TbGa (0 1 0) (Cmcm), Tb termination above Ga | DFT (r2SCAN) | workfunction: 3.0 eV
Fe2Ni7 (P-62m), biaxially strained by -2.4% in the (10-10) plane | DFT (r2SCAN) | volume: 11 Å³/atom
Cd4ZnTe5 (R3m) | r2SCAN + spin-orbit coupling (remark: The undoped crystal's own electrons and holes change the coefficient by 10 μV/K or more up to 10¹⁸ per cm³ at 900 K, and the second set's often at heavier doping and lower temperature too. Those values hang on the gap, and on giving electrons and holes the same relaxation time. r2SCAN usually makes a gap too narrow. HSE06 gives these bands a gap of 1.28 eV) | Seebeck coefficient at zero doping and T = 600 K: -553 μV/K | Seebeck coefficient at zero doping and T = 900 K: -367 μV/K
CaHfO3 (P42mc), (100) surface | DFT (r2SCAN) | E_surf: 1.3 J m-2
BaZnOS (Cmcm) | DFT (r2SCAN) | E_hull: 0.0 meV per atom | crystal binding energy relative to isolated atoms: 4.38 eV/atom | crystal density: 5.33 g/cm³
K3BAs2 (C2/c), B vacancy, in the growth that favours it most | r2SCAN+rVV10 with HSE06 band edges | defect formation energy at mid-gap: 0.00 eV
LaRuIrB2 (I-4m2) | DFT (r2SCAN) | free-carrier plasma energy without interband screening: 2.98 eV | minimum unscreened plasma energy over polarizations: 2.77 eV | lowest plasmon frequency: 13.52 eV | solar absorptance αs (opaque): 56 % | daylight transmittance of a 10 nm film: 32 % | spectral width of the hyperbolic regime: 0.00 eV
C20H14N2O2 (P21/c) | r2SCAN+rVV10 | electron effective mass mn* (density of states): 5.8 m₀ | 300 K effective density of conduction-band states NC: 3.5e+20 per cm³ | energy difference between the first and second conduction bands: 0.00 eV | hole effective mass: 3.3 m₀ | density-of-states mass md* for holes: 7.7 m₀ | effective valence band density of states (300 K): 5.3e+20 per cm³